Simulation summary

Q: What does r2SCAN meta-GGA give for La2MgTiO6 in P21/c?
A: The total spin moment is 0.00 μB per formula unit.

Q: What does r2SCAN+rVV10 give for Co3CrO4(OH)4 in P212121?
A: The total spin moment is 0.00 μB per formula unit.

Q: What does r2SCAN meta-GGA give for NaV5S8 in Cm?
A: The total spin moment is 2.00 μB per formula unit.

Q: What does HSE06 hybrid DFT give for Cd3BeTe4 in I-42m?
A: The total spin moment is 0.00 μB per formula unit.

Q: What does DFT (PBEsol) give for indium vanadate in I41/amd?
A: The total spin moment is 0.00 μB per formula unit.

Task: estimate the r2SCAN meta-GGA result for NbMoAs2S4 in P21/c.
Answer: total spin moment 0.00 μB per formula unit

Task: estimate the r2SCAN meta-GGA result for TiVMoN3 in P-62c.
Answer: total spin moment 0.00 μB per formula unit

Task: estimate the r2SCAN meta-GGA result for K4Hf5O12 in P-3m1.
Answer: total spin moment 0.00 μB per formula unit

Q: What does DFT-LDA give for TiAu6Zn in P4/mmm?
A: The total spin moment is 0.00 μB per formula unit.

Q: What does r2SCAN meta-GGA give for Sm3Ru4Ge13 in Pm-3n (remark: 4f moments left out)?
A: The total spin moment is 0.00 μB per formula unit.

Q: What does r2SCAN meta-GGA give for Sr2BiRhO6 in P21/c?
A: The total spin moment is 0.00 μB per formula unit.

Task: estimate the r2SCAN meta-GGA result for Sc4FeAl3 in P4/mmm (remark: the magnetic order is undecided).
Answer: total spin moment 1.00 μB per formula unit